[PET-OMat-S (machine-learned potential)] In4AsP3 [Pm-3m]: unit cell volume = 174.5 Å³, number of formula units Z = 1
[r2SCAN+rVV10] ZrCa35N12Te18 [P1]: unit cell volume = 1617 Å³, number of atoms in the cell = 66
[revPBE] Cu [Fm-3m]: unit cell volume = 49.25 Å³, number of atoms in the cell = 4
[r2SCAN+rVV10] La2FeCrO6 [P21/c]: unit cell volume (Z = 2) = 236.6 Å³
[hybrid DFT (HSE06)] KLiTe [Pnma]: unit cell volume = 348.5 Å³, number of atoms in the cell = 12, volume per atom = 29.04 Å³
[SevenNet-0 (machine-learned potential)] SrCaMg2O8 [P-1]: unit cell volume (12 atoms) = 142.0 Å³
[r2SCAN+rVV10] AcY2BaSbTe3 [P4/mmm]: unit cell volume = 278.7 Å³, number of formula units Z = 1
[r2SCAN+D4] HTeOF5 [P2_1]: unit cell volume (16 atoms) = 202.4 Å³